Calculated properties

* MgZnNiTi3O9 in P3: r2SCAN+U and HSE06 electronic permittivity 4.69, ionic permittivity 14.4, refractive index 2.17, birefringence 0.192, reflectance below the gap 0.136, electronic polarisability 20.2 Å³ per formula unit
* Ca2RuCu3Ge4 in P-4m2, tetragonal: r²SCAN unscreened plasma energy of free electrons 4.75 eV, least unscreened plasma energy over polarisations 2.43 eV, lowest plasmon 15.13 eV, plasmonic quality −ε1/ε2 at 633 nm 0.60, sunlight absorbed by an opaque piece 36 %, daylight through a 10 nm film 35 %
* Ca2PdSi3 in P6/mmm: r²SCAN states at the Fermi level per eV per atom of its element (Ca 3d) 0.17, states at the Fermi level per eV per atom of its element (Pd 4d) 0.11, states at the Fermi level per eV per atom of its element (Si 3p) 0.25
* Ag2BeGeSe4 in I-4: r²SCAN elastic constant (C11) 83.4 GPa, elastic constant (C12) 51.9 GPa, elastic constant (C13) 51.1 GPa, elastic constant (C33) 68.0 GPa, elastic constant (C44) 19.6 GPa, elastic constant (C66) 30.3 GPa